In2Te2S in No. 44 by r2SCAN+rVV10 → unit-cell volume 327.0 Å³, number of formula units Z 2